DFT results

1. Au<sub>4</sub>I<sub>3</sub>Cl (Cmm2): HSE theoretical band gap 2.1 eV
2. Cm<sub>2</sub>SnI<sub>2</sub> (P-3m1): r²SCAN+rVV10 formation energy relative to the convex hull 5 meV atom⁻¹, cohesive energy 4.09 eV per atom, ρ 7.80 g cm⁻³, total magnetic moment 0.00 μB per formula unit, energy of formation including the spin-orbit interaction -1.125 eV per atom
3. cubic RbAu(110)/orthorhombic ZnGeN<sub>2</sub>(010) interface: r²SCAN+rVV10 work of separation W<sub>sep</sub> 0.89 J/m2, shortest interatomic distance across the interface 2.22 Å, interfacial dipole -2.68 eV
4. SnSiP<sub>3</sub> (Pnma), n-type conduction: HSE06+SOC maximum power factor divided by relaxation time at 600 K 0.0037 ×10¹⁰ W/(m K² s), maximum power factor divided by relaxation time at 900 K 0.054 ×10¹⁰ W/(m K² s)
5. GaCrO<sub>3</sub> (gallium chromium oxide) (C2/c), temp. 300 K: r²SCAN+U cubic anharmonicity of the forces at classical thermal amplitudes as a percentage of the harmonic term 15, 4ph percentage of the scattering rate of heat-carrying modes 3, percentage of lattice thermal conductivity from wave-like tunnelling 1
6. BaCa2MgSi2O8 (P-3): r²SCAN Ba 5p PDOS per atom integrated over occupied states 5.9, band center ε_5p − E<sub>VBM</sub> of occupied Ba states -10.02 eV, Si 3p PDOS per atom integrated over occupied states 0.9, band center ε_3p − E<sub>VBM</sub> of occupied Si states -3.54 eV, O 2p PDOS per atom integrated over occupied states 5.3, band center ε_2p − E<sub>VBM</sub> of occupied O states -2.02 eV
7. AlHS (Pnnm): HSE theoretical band gap 4.4 eV
8. Te<sub>4</sub>AsP<sub>3</sub>Cl<sub>4</sub> (P3m1): rVV10 (remark: doubtful: it relaxed to a cell whose proportions differ from the given one's by over 8%) V/N 26 Å3/atom
9. NiCu intermetallic (Pm-3m): GGA-PBEsol V/N 11 Å3/atom
10. SrHCl (strontium hydride chloride) (P4/nmm): r²SCAN elastic tensor component C<sub>11</sub> 80.9 GPa, elastic tensor component C<sub>12</sub> 21.9 GPa, elastic tensor component C<sub>13</sub> 29.7 GPa, elastic tensor component C<sub>33</sub> 60.5 GPa, elastic tensor component C<sub>44</sub> 28.5 GPa, elastic tensor component C<sub>66</sub> 30.0 GPa
11. Ge<sub>6</sub>S<sub>5</sub>Te (C2/m): SevenNet-0 (machine-learned potential) (remark: doubtful: it relaxed to a cell whose proportions differ from the given one's by over 8%) lowest zone-center optical phonon frequency (negative if imaginary) -78.31 1/cm
12. Ni<sub>3</sub>Pt<sub>5</sub> intermetallic (Cmmm): r²SCAN unsigned on-site spin magnetic moment (Ni, w/ SOC) 0.98 μ_B, unsigned on-site spin magnetic moment (Pt, w/ SOC) 0.34 μ_B, net spin moment μ<sub>S</sub> from a spin-orbit calculation 4.38 μB per formula unit
13. Na<sub>2</sub>PaNpN<sub>4</sub> (sodium protactinium neptunium nitride) (P2/m): HSE theoretical E<sub>g</sub>^dir 2.52 eV
14. Np<sub>2</sub>SnF<sub>11</sub> (neptunium tin fluoride) (Ibam): r²SCAN+U magnetic moment per atom 0.5 μB per atom
15. La<sub>3</sub>Zn<sub>2</sub>Ga intermetallic (P4/mmm): HSE (remark: without LO-TO splitting) ω<sub>max</sub>(Γ) 119 1/cm
16. rutile stannic oxide (P4<sub>2</sub>/mnm), F–vacancy complex (FO–VSn): HSE (remark: the host may rearrange around F_O–v_Sn(0); F_O–v_Sn can rearrange into a lower defect) net spin magnetic moment m<sub>s</sub> at defect charge 0 1 μ_B